crystal; symmetry; system; functional; remark; result
tetragonal BaCoSn; P4/nmm; -; r2SCAN+rVV10; -; DOS(EF) 0.66 per eV per atom
monoclinic KCuScSe3; P2_1/m; -; r2SCAN+rVV10; -; "position of the reflectivity dip 710 nm; reflectance R(λ_dip) 13 %"
RbTaB2O6; Pmn21; -; r²SCAN; -; "modulus of the tantalum nuclear quadrupole coupling e²Qq/h 1331 MHz; max. NQR freq. (Ta) 283 MHz; electric field gradient Vzz at B 2.57 ×10²¹ V/m²; boron electric field gradient (EFG) asymmetry parameter 0.24; modulus of the boron nuclear quadrupole coupling e²Qq/h 2.53 MHz; max. NQR freq. (B) 1.28 MHz"
tetragonal MnAu5Bi; P4/mmm; -; r²SCAN; metallic, and in good metals electrons carry most of the heat; "ratio of bulk modulus to shear modulus 4.64; longitudinal elastic wave velocity (vl) 3.06 km s⁻¹; vt 1.25 km s⁻¹; mean acoustic wave velocity 1.42 km s⁻¹; θD 155 K; glass limit of κ_lat 0.42 W/(m K)"
monoclinic Sc3MgO; Cm; -; r²SCAN; -; DOS(EF) 0.63 per eV per atom
cubic KLaTiNbO6; F-43m; -; G₀W₀@r2SCAN; -; "G0W0 band narrowing at the Fermi level (r2SCAN starting point) -22 %; r2SCAN+G0W0 occupied QP bandwidth 0.73 eV; Z(EF) from r2SCAN-based G0W0 0.601"
orthorhombic LaFe2SiC; Cmcm; -; r²SCAN; -; "plasma frequency ωp 2.17 eV; r.m.s. Fermi speed 2.64 ×10⁵ m/s; interconnect figure of merit ρλ 29.4 ×10⁻¹⁶ Ω m²; ωp,min 1.75 eV; largest intraband plasma frequency 2.42 eV; figure of merit ρλ along the optimal transport axis 24.2 ×10⁻¹⁶ Ω m²"
orthorhombic NaZnMoO4(OH); Pnma; -; r²SCAN; -; "frequency of the most intense IR-active phonon 3508 cm⁻¹; absolute infrared intensity of the most intense band 1471 km/mol; total IR intensity 5876 km/mol; highest polar longitudinal optical phonon frequency 3537 cm⁻¹"
YZrGe; I4/mmm; -; r²SCAN; -; bulk modulus 81.6 GPa
P31c Si3N4(10-10) on Pnma K2SO4(001); -; -; r2SCAN+rVV10; -; "work of separation per unit area 1.65 J m⁻²; d_min (film–substrate) 1.74 Å; interface dipole 2.78 eV"
amorphous La2O3; -; Sb incorporated on the La site (SbLa), arithmetic mean over sites; HSE06; "this method missed its lab check; a learned potential made the glass"; "ε_vert(-1→0) − E_VBM 2.20 eV; Ec − E_vert(-1→0) 2.56 eV"
tetragonal Zr2Co; I4/mcm; -; r²SCAN; -; minimum site-exchange energy of two unlike atoms 2.21 eV
cubic LiGdPt4; F-43m; -; r²SCAN; -; "5d-projected electron count per Gd site in the occupied bands 2.1; occupied Gd 5d band centre relative to EF -3.26 eV; 4f-projected electron count per Gd site in the occupied bands 7.1; occupied Gd 4f band centre relative to EF -5.42 eV; 5d-projected electron count per Pt site in the occupied bands 9.0; occupied Pt 5d band centre relative to EF -3.54 eV"
monoclinic Li3MnCr2Se6; C2/m; -; r²SCAN; -; "local magnetic moment on Mn 4.00 μ_B; local magnetic moment on Cr 2.96 μ_B"
BaPbCd2F8; I-4m2; -; r²SCAN; -; VB1–VB2 splitting 1.44 eV
Nb3Si(110) on Au(111); -; -; r2SCAN+rVV10; -; "work of separation per unit area 3.98 J m⁻²; d_min (film–substrate) 2.70 Å; Φ(Nb3Si) − Φ(Au) -0.725 eV"
orthorhombic CaFe2O4 (calcium ferrite); Cmcm; at T = 600 K; r2SCAN+U; -; "phonon thermal conductivity in the a direction inside one 100 nm grain 3.2 W/(m K); phonon thermal conductivity in the b direction inside one 100 nm grain 2.7 W/(m K); intragrain lattice thermal conductivity along c for a grain size of 100 nm 2.7 W/(m K)"
CdBe3SeTe3; Amm2; -; PBEsol; -; calculated band gap 1.74 eV
amorphous germanium-antimony-tellurium-selenium (17 at.% Ge, 51 at.% Sb, 6 at.% Te and 26 at.% Se); -; -; r2SCAN+rVV10; "a learned potential made the glass; its conductivities tend to be high"; "amorphous limit of thermal conductivity (Cahill–Pohl) at 300 K 0.31 W/(m K); Cahill–Pohl κ_min in the high-temperature limit 0.32 W/(m K); speed of sound (longitudinal) 2.62 km s⁻¹; shear-wave velocity VS 1.45 km s⁻¹"
hexagonal K3TaF8 (potassium octafluorotantalate); P6_3mc; inner-shell 4f7/2 electrons of Ta atoms; HSE06; -; EB referred to the valence-band maximum (VBM) 25.19 eV
Zr4AuInC2; P-6m2; -; r²SCAN; -; total spin mag. moment incl. SO coupling 0.57 μB per formula unit
orthorhombic Bi2NiRuO8; Cmmm; -; HSE06; -; calculated minimum direct energy gap 1.07 eV
Cu2Ga2Se3S; C2; self-trapped hole; r²SCAN; no self-trapped carrier was found; E_trap 0.00 eV
Hg0.3125Cd0.125Mg0.5625S0.4375Se0.5625–GaAs1−xSbx (x = 0.625) heterointerface, coherently strained to (110)-oriented InP; -; -; HSE06 + spin-orbit coupling; -; "hole barrier from Hg0.3125Cd0.125Mg0.5625S0.4375Se0.5625 into GaAs0.375Sb0.625 -1.739 eV; calculated band gap Eg of Hg0.3125Cd0.125Mg0.5625S0.4375Se0.5625 1.986 eV; calculated band gap Eg of GaAs0.375Sb0.625 0.645 eV"
orthorhombic Sc2GaSb; Cmcm; -2.4% axial strain in the [001] direction; r²SCAN; doubtful: the k-mesh, or the interpolation on it, may be too coarse; shortest Sc nearest-neighbour distance 2.847 Å
rhombohedral CdSO3 (cadmium sulfite); R-3; -; r²SCAN; -; "elastic modulus c11 82.9 GPa; elastic modulus c12 45.7 GPa; elastic modulus c13 46.5 GPa; elastic modulus c33 80.1 GPa; elastic modulus c44 26.0 GPa; elastic modulus c14 -10.0 GPa"
β-triuranium octoxide; -; -; r2SCAN+U; -; compression modulus 154 GPa
tetragonal Gd2Os; I4/mmm; -; r2SCAN+rVV10; -; compression modulus 60 GPa
cubic Cs2ZnTe; Fm-3m; -; r2SCAN+rVV10; -; calculated band gap 1.94 eV
orthorhombic TaIrSi; Pnma; -; HSE06; -; density of states N(E) averaged over approximately EF ± 0.4 eV 0.179 states/eV per atom
cubic TaSi; P2_13; -; LAK; -; volume per atom 16.1 Å3/atom
monoclinic CuMnInSe3; Cm; -; r2SCAN+rVV10; -; net spin moment 0.00 μB/atom